Calculated properties

Cu2CdGeTe4 (I-42m), (110) surface; DFT-r2SCAN (remark: may be polar); surface energy 0.40 J/m²